Computed values

r2SCAN+rVV10 predicts that B<sub>74</sub>N<sub>26</sub> glass (3.061 g/cm3) (remark: a learned potential made the glass; the glass is under strong stress) has a harmonic phonon specific heat at 500 K of 1.45 J/(g K) and a harmonic phonon specific heat at 600 K of 1.62 J/(g K).

DFT-r2SCAN predicts that Y<sub>2</sub>MgAg<sub>2</sub> (space group P4/mbm) has a silver electric field gradient (V<sub>zz</sub>) of 7.17 ×10²¹ V/m² and a silver electric field gradient (EFG) asymmetry parameter of 0.12.